First-principles data

Sc3NiSn2 (space group Pnma); r2SCAN+rVV10; calculated bandgap: 0.00 eV